Simulation summary

compound; symmetry; case; theory; remark; result
Sb₂S₃; No. 11; (011) face, outermost layer 2 Sb, subsurface S, from the bulk band edges; hybrid DFT (HSE06); -; surface ionization energy 5.0 eV
InLaSrO₄; No. 29; (100) face; DFT (r2SCAN); -; surface ionization energy 4.4 eV
UH₁₂C₈O₆; No. 2; (011) face, outermost layer H, subsurface C and 2 H, from the bulk band edges; hybrid DFT (HSE06); -; surface ionization energy 8.2 eV
KNaSi2O5; P21/c; (010) surface; r²SCAN+rVV10; -; surface ionization energy 5.7 eV
CoSF; No. 10; (110) face, outermost layer F, subsurface S, from the bulk band edges; DFT (r2SCAN); -; surface ionization energy 5.6 eV
VBiCaO₅; No. 61; (010) face, outermost layer O, subsurface Ca, from the bulk band edges; hybrid DFT (HSE06); -; surface ionization energy 6.9 eV
AgC₂N₃; No. 62; (011) face, outermost layer CN₂, subsurface AgC, from the bulk band edges; r²SCAN+rVV10; -; surface ionization energy 6.3 eV
CoMgBaF₆; No. 15; (111) face, outermost layer F, subsurface Co and F, from the bulk band edges; r²SCAN+U; -; surface ionization energy 6.4 eV
ZnCu₂SiSe₂S₂; No. 5; (100) face; DFT (r2SCAN); -; surface ionization energy 4.9 eV
InTb₃S₆; No. 58; (100) face, outermost layer S, subsurface a half layer of Tb, TbS and 2 S, from the bulk band edges; DFT (r2SCAN); 4f levels left out; surface ionization energy 5.8 eV
RbLiBr2; Cmcm; (001) surface, ending in half a plane of RbLiBr over Br, from the bulk band edges; hybrid DFT (HSE06); -; surface ionization energy 6.3 eV
CoBaO₃; No. 63; (100) face, 5.7 Å film; DFT (r2SCAN); -; surface ionization energy 3.7 eV
CrBa₂O₅; No. 12; (100) face, outermost layer O, subsurface Cr, from the bulk band edges; DFT (r2SCAN); -; surface ionization energy 5.8 eV
Sn2SeTe; -; sheet; DFT (PBEsol); -; ionization energy 4.0 eV
CdZn4Se5; I-4m2; (001) surface, ending in half a plane of Zn over Se, Zn, Se, Zn, Se and Zn, from the bulk band edges; hybrid DFT (HSE06); -; surface ionization energy 6.0 eV
Ba₄P₂O; No. 64; (110) face, 16.2 Å film; DFT (r2SCAN); -; surface ionization energy 2.6 eV
CuSe₂O₅; No. 15; (110) face, outermost layer O, subsurface Se and 2 O, from the bulk band edges; hybrid DFT (HSE06); -; surface ionization energy 6.8 eV
Rh₅Sr₆O₁₅; No. 155; (10-11) face, outermost layer a half layer of O, subsurface O, from the bulk band edges; hybrid DFT (HSE06); -; surface ionization energy 5.7 eV
GaPtAgO₄; No. 74; (001) face, outermost layer a half layer of Ga, subsurface 2 O, from the bulk band edges; DFT (r2SCAN); -; surface ionization energy 4.8 eV
TaTmSr₂O₆; No. 14; (001) face, outermost layer O, subsurface 2 Sr, from the bulk band edges; DFT (r2SCAN); 4f levels left out; surface ionization energy 4.5 eV
Ba2YGaTe5; Cmc21; (010) surface; r²SCAN+rVV10; -; surface ionization energy 5.0 eV
BeNaP; No. 194; (11-20) face, 9.2 Å film; SOGGA; -; surface ionization energy 4.7 eV
FeInB₂O₆; No. 148; (10-14) face, outermost layer O, subsurface O and FeInB₂O₂, from the bulk band edges; r²SCAN+U; -; surface ionization energy 7.6 eV
Ho2Te3; Fddd; (010) surface; r²SCAN+rVV10; 4f levels left out; surface ionization energy 5.2 eV